First-principles data

Cr2Ir3Zn (P4/mmm, #123)
functional: r2SCAN
shear modulus: 119 GPa
Young's modulus: 305 GPa
Poisson ratio: 0.28
density: 15.2 g/cm³
hydrostatic bulk modulus: 233 GPa
universal anisotropy index: 0.99